Compound; Symmetry; Method; Result
CaHg2ZnTe4; I-4; r2SCAN+rVV10; "volume of the conventional unit cell 560.5 Å³; number of atoms in the cell 16"
cubic Rh2CuO4; -; PET-OMat-S (machine-learned potential); "volume of the conventional unit cell 631.2 Å³; number of formula units Z 8"
AuPd2RhMg4; R-3m; PBEsol; "volume of the conventional unit cell (hexagonal axes) 375.3 Å³; number of atoms in the cell 24; volume per atom 15.64 Å³"
P2Sb2S3; R-3m; HSE06+D3(BJ); "volume of the conventional unit cell (hexagonal axes) 406.4 Å³; number of formula units Z 3"
Rh3LuO6; C2/m; r²SCAN; volume of the conventional unit cell (Z = 2) 242.0 Å³
CuNa5Sb2; R-3m; PET-OMat-S+D3(BJ) (machine-learned potential); "volume of the conventional unit cell (hexagonal axes) 605.0 Å³; number of formula units Z 3"
C15H14O2; P-1; r2SCAN+rVV10; "volume of the conventional unit cell 559.9 Å³; number of atoms in the cell 62; volume per atom 9.030 Å³"
Hg5S4Se; I4/mmm; AM05; "volume of the conventional unit cell 420.9 Å³; number of formula units Z 2"
2H-MoTe2; P63/mmc; vdW-DF-cx; volume of the conventional unit cell (6 atoms) 152.9 Å³
NF3; R3m; rev-vdW-DF2; "volume of the conventional unit cell (hexagonal axes) 196.0 Å³; number of atoms in the cell 12"
Bi2FeZr6; P-62m; r²SCAN; "volume of the conventional unit cell (9 atoms) 198.7 Å³; volume per atom 22.08 Å³"
LiO2Cl; Cmcm; vdW-DF2; "volume of the conventional unit cell 236.2 Å³; number of atoms in the cell 16; volume per atom 14.76 Å³"